{"compound": "As3Se4", "space_group": "No. 12", "method": "r2SCAN+rVV10", "nearest-neighbour bond length d(As–Se) [angstrom]": 2.39}
{"compound": "PbBi2TeO8", "space_group": "No. 65", "method": "r2SCAN", "mean net atomic charge of Pb from Bader analysis [e]": 2.10, "mean net atomic charge of Bi from Bader analysis [e]": 2.07, "mean net atomic charge of Te from Bader analysis [e]": 3.38, "mean net atomic charge of O from Bader analysis [e]": -1.20}
{"compound": "C2H10ClFeN6O3S2", "space_group": "No. 2", "method": "r2SCAN+rVV10", "mean net atomic charge of Fe from Bader analysis [e]": 1.14, "mean net atomic charge of C from Bader analysis [e]": 1.12, "mean net atomic charge of O from Bader analysis [e]": -0.70, "mean net atomic charge of N from Bader analysis [e]": -0.86, "mean net atomic charge of H from Bader analysis [e]": 0.51, "mean net atomic charge of S from Bader analysis [e]": -0.23}
{"compound": "film of CuAu(101) on Hf-terminated aluminium diboride-structured HfB2(0001)", "method": "r2SCAN+rVV10", "interfacial cleavage energy [J/m^2]": 4.08, "W_adh (upper limit 2 × metal surface energy) [J/m^2]": 2.81, "θc [°]": 0, "interlayer distance at the interface [angstrom]": 2.25}